compound & symmetry & system & functional & result \\
\hline
Co$_6$MgLa$_{12}$ & Im$\bar{3}$ & - & r2SCAN meta-GGA & states at the Fermi level 0.87 per eV per atom \\
ErCl$_3$ & C2/m & electron carriers & HSE06 hybrid DFT & Seebeck coefficient at 900 K (doping 1e+18 per cm³) -761 μV/K; Seebeck coefficient at 900 K (doping 1e+19 per cm³) -562 μV/K; Seebeck coefficient at 900 K (doping 1e+20 per cm³) -365 μV/K; Seebeck coefficient at 900 K (doping 1e+21 per cm³) -175 μV/K \\